1. In5AlSb3As3 (P3m1): GGA-PBEsol unit-cell volume (Z = 1) 366.0 Å³
2. AlPO4 (P21): r²SCAN unit-cell volume 184.2 Å³, number of formula units Z 2
3. monoclinic CuZnAlSe₃ (Cm): LDA unit-cell volume 252.2 Å³, number of atoms in the cell 12
4. CsBe4As2P (C2/m): GGA-PBEsol (remark: doubtful: it relaxed to a cell whose proportions differ from the given one's by over 8%) unit-cell volume (16 atoms) 278.8 Å³, volume per atom 17.42 Å³